Formula, Symmetry, Functional, Remark, Result
trigonal F₆PbRb₂, "P-3m1, No. 164", DFT (r2SCAN), -, unit-cell volume (Z = 1) 157.3 Å³
cubic ILi₆O₅P, "F-43m, No. 216", DFT (LDA), -, unit-cell volume 576.9 Å³; number of formula units Z 4; volume per atom 11.09 Å³
WSn2S4Se2, P3m1, BEEF-vdW, -, unit-cell volume 222.4 Å³; number of formula units Z 1
rhombohedral AgAl₂Cu, "R3m, No. 160", SevenNet-0 (machine-learned potential), -, unit-cell volume (hexagonal axes) 184.3 Å³; number of formula units Z 3
monoclinic Hg₂I₆Pb, "C2/m, No. 12", r²SCAN+rVV10, -, unit-cell volume (18 atoms) 711.9 Å³
orthorhombic FrNa₂P, "Pmmn, No. 59", PET-MAD-S 1.6 (machine-learned potential), -, unit-cell volume 257.8 Å³; number of formula units Z 2
trigonal Cu₂LaMgZn₂, "P-3m1, No. 164", DFT (r2SCAN), -, unit-cell volume (6 atoms) 111.9 Å³
hexagonal BiRbZn, "P6₃/mmc, No. 194", DFT (r2SCAN), -, unit-cell volume 217.3 Å³; number of formula units Z 2
tetragonal Ca₂HfO₆Zr, "P4/mmm, No. 123", DFT-PBE, -, unit-cell volume 139.8 Å³; number of formula units Z 1
Nd2BiO2, I4/mmm, DFT (r2SCAN), -, unit-cell volume (10 atoms) 225.7 Å³
chalcopyrite ZnGeP2, I-42d, DFT (r2SCAN), -, unit-cell volume 318.7 Å³; number of atoms in the cell 16
tetragonal AgInTe₂, "P-4m2, No. 115", DFT (r2SCAN), -, unit-cell volume (4 atoms) 136.2 Å³
monoclinic CdCl₃HgP₃Zr₂, "Cm, No. 8", PBE+D3(BJ), -, unit-cell volume (Z = 2) 451.3 Å³
HfCu2Si2, P4/nmm, DFT (r2SCAN), -, unit-cell volume (10 atoms) 141.1 Å³; volume per atom 14.11 Å³
CrNbWN3, P3m1, optB88-vdW, not the ground state; doubtful, unit-cell volume 59.52 Å³; number of atoms in the cell 6; volume per atom 9.919 Å³
orthorhombic NiO₆RuSb, "Cmmm, No. 65", r²SCAN+U, -, unit-cell volume (36 atoms) 391.0 Å³; volume per atom 10.86 Å³
cubic BaTiO3, Pm-3m, DFT-PBE, -, unit-cell volume 65.45 Å³; number of formula units Z 1
tetragonal MoNiTa₂, "P4/mmm, No. 123", EAM (force field), -, unit-cell volume (4 atoms) 61.94 Å³
orthorhombic Mo₅Ta₃, "Imm2, No. 44", EAM (force field), -, unit-cell volume 262.6 Å³; number of formula units Z 2; volume per atom 16.41 Å³
cubic Ir, "Fd-3m, No. 227", DFT (LDA), -, unit-cell volume 360.6 Å³; number of atoms in the cell 24
trigonal O₇Pb₂Sb₂, "P3₁21, No. 152", DFT (r2SCAN), -, unit-cell volume (66 atoms) 921.4 Å³
orthorhombic Ca₂SiTe₄, "Pnma, No. 62", r²SCAN+rVV10, -, unit-cell volume 982.2 Å³; number of formula units Z 4
Hf2Ag, I4/mmm, DFT-PBE, -, unit-cell volume (6 atoms) 124.9 Å³
tetragonal B₄InN₅, "I-4, No. 82", SevenNet-l3i5 (machine-learned potential), -, unit-cell volume (20 atoms) 149.0 Å³
tetragonal AlCHf₂In, "P4/mmm, No. 123", rMS-RPBEl, -, unit-cell volume 84.48 Å³; number of atoms in the cell 5
monoclinic Al₂B₂BaO₇, "C2, No. 5", DFT (r2SCAN), -, unit-cell volume (Z = 2) 349.0 Å³; volume per atom 14.54 Å³
monoclinic GePdSn, "C2/m, No. 12", DFT (r2SCAN), -, unit-cell volume (48 atoms) 1008 Å³; volume per atom 21.01 Å³
trigonal AlBaSiSrZn₂, "P3m1, No. 156", r²SCAN+SOC, -, unit-cell volume (Z = 1) 161.2 Å³
spinel GeNi₂O₄, -, r²SCAN+U+rVV10, -, unit-cell volume (Z = 8) 555.0 Å³
LiSiNO, R3m, SCAN+rVV10, -, unit-cell volume (hexagonal axes) 112.4 Å³; number of atoms in the cell 12
cubic Ga₂OsSc, "Pm-3m, No. 221", DFT (r2SCAN), -, unit-cell volume 254.7 Å³; number of formula units Z 4
monoclinic Ge₂TaTi, "P2/m, No. 10", r²SCAN+SOC, -, unit-cell volume (4 atoms) 65.20 Å³